Computed values

alpha-silver vanadium trioxide (C2/c) by G0W0 with spin-orbit coupling → theoretical band gap 3.26 eV
CsDy(SO$_{4}$)$_{2}$ (P$\bar{3}$) by HSE06 (remark: 4f levels left out) → theoretical band gap 7.59 eV
AgMn$_{2}$S$_{4}$ (P2/m) by r2SCAN → theoretical band gap 0.00 eV
Rb2Pd3Se4 (Fmmm) by r²SCAN+rVV10 → theoretical band gap 0.94 eV
galena (PbS) (Fm-3m), on the r2SCAN+rVV10 structure by G0W0@PBE → theoretical band gap 0.78 eV [experimental value: band gap 0.42 eV (NaCl type, 300 K, direct)]
Ti$_{2}$VC (P6$_{3}$/mmc) by HSEsol → theoretical band gap 0.00 eV
CsAg2BrCl2 (Cmcm) by HSE06 → theoretical band gap 3.39 eV
ZrSnPt$_{2}$Se$_{8}$ (P1), -1% (001) biaxial strain by r²SCAN+rVV10 → theoretical band gap 0.63 eV
RbNa$_{2}$SmI$_{6}$ (R3) by r²SCAN+rVV10 (remark: 4f levels left out) → theoretical band gap 3.79 eV
Ba$_{2}$CaSn$_{2}$ (C2/m) by HSE06 → theoretical band gap 0.10 eV
LiInNpCl$_{6}$ (P$\bar{3}$1c) by r²SCAN+U → theoretical band gap 1.46 eV
SrMg$_{2}$Hf$_{2}$O$_{7}$ (I4/mmm) by HSE06 → theoretical band gap 5.33 eV
beta-BaV$_{2}$(P$_{2}$O$_{7}$)$_{2}$ by HSE06 → theoretical band gap 3.24 eV
MgBeSi$_{2}$As$_{4}$ (I$\bar{4}$) by B1WC → theoretical band gap 1.87 eV
pentafluorophosphorane (P6$_{3}$/mmc), at 1.5 GPa by vdW-DF2 → theoretical band gap 6.84 eV
TiCu3Al4 (P4/mmm), on the lattice of TiCu3Zn4 by rVV10 → theoretical band gap 0.00 eV